Crystal	Symmetry	experimental value	Functional	Result
Fe$_3$CoAl$_6$	P4/mmm, #123	-	r2SCAN meta-GGA	shear modulus 106 GPa; Young's modulus 249 GPa
MgTi$_2$O$_4$	I4$_1$/a, #88	-	r²SCAN+U	shear modulus 66 GPa; Young's modulus 174 GPa
RbHo$_2$Cu$_3$S$_5$	Cmcm, #63	-	r²SCAN+rVV10	shear modulus 39 GPa; Young's modulus 97 GPa
Pd$_4$Au	Immm, #71	-	r2SCAN meta-GGA	shear modulus 44 GPa
Co$_{11}$Ga$_{24}$P	I4/mmm, #139	-	r2SCAN meta-GGA	shear modulus 60 GPa; Young's modulus 156 GPa
Cu$_2$Sb	P4/nmm, #129	Young's modulus = 101 GPa (intermetallic grain in 70Bi-20Sb-10Cu solder, nanoindentation)	r2SCAN meta-GGA	shear modulus 41 GPa; Young's modulus 108 GPa
LiUO$_2$(PO$_4$)·4H$_2$O	P4/n, #85	-	r²SCAN+rVV10	shear modulus 16.5 GPa; Young's modulus 42.8 GPa; Poisson ratio 0.30; density 3.47 g/cm³; hydrostatic bulk modulus 33.3 GPa; universal anisotropy index 3.0
Mg$_7$NiO$_8$	P4/mmm, #123	-	r²SCAN+U	shear modulus 132 GPa; Young's modulus 315 GPa; Poisson ratio 0.19; density 3.99 g/cm³; hydrostatic bulk modulus 171 GPa; universal anisotropy index 0.09